Within r2SCAN+rVV10, monoclinic Ti3Ga4O12 [#12] (partner: Cu(001), face: (2 0 -1)) is found to have a work of adhesion to Cu(001) (r2SCAN+rVV10) of 0.44 J m-2, a ratio of work of adhesion to work of cohesion for the interface with Cu(001) (DFT, r2SCAN+rVV10) of 0.11 and an interface energy with Cu(001) (r2SCAN+rVV10) of 2.74 J m-2.